DFT results

* C₁₀H₁₀N₂NaO₄ReS₂ (P1̄, no. 2): r2SCAN+rVV10 calculated band gap 2.77 eV
* wurtz-stannite Cu₂CdSiS₄: B3LYP calculated band gap 2.45 eV; vs measured: band gap 2.45 eV (wurtz-stannite, 300 K, indirect)
* trinickel boride (Ni₃B) (R3̄c, no. 167), in the unit cell of Ni₃C: rMS-RPBEl calculated band gap 0.00 eV; vs measured: unstrained Ni3B (Pnma): band gap 0 eV (a metal, no gap)
* InGa₂MoO₆ (C2/c, no. 15): HSE06 calculated band gap 1.56 eV
* K₃AgMn₂Cl₉ (P3̄m1, no. 164): HSE06 calculated band gap 0.00 eV
* SrLi₂PtPb (I4mm, no. 107): GGA-PBEsol calculated band gap 0.00 eV
* SrLaPS (R3m, no. 160): HSE06 calculated band gap 1.51 eV
* Hf₃Zr₃RuBi₂ (P6̄2m, no. 189): HSE06 calculated band gap 0.00 eV
* CuSnF6 (P-1): HSE06 calculated band gap 4.27 eV
* Y₂ZrN₂S₂ (Pnma, no. 62): r2SCAN+rVV10 calculated band gap 2.33 eV
* RuNi₂Al₃ (P4/mmm, no. 123), (101)-oriented surface, 5.6 Å thick: BLYP calculated band gap 0.00 eV
* Ag₂CdSnSe₃S (Cm, no. 8): r2SCAN+rVV10 calculated band gap 0.24 eV
* zirconium tin carbide MAX phase: r²SCAN calculated band gap 0.00 eV
* AgRhF₄ (P2₁/c, no. 14): GW (G₀W₀@r2SCAN) calculated band gap 2.64 eV
* Lu₄C₃ (I4̄3d, no. 220): r²SCAN calculated band gap 0.81 eV
* La₂InS₄Cl (C2/m, no. 12): r2SCAN+D3(BJ)-ATM calculated band gap 1.57 eV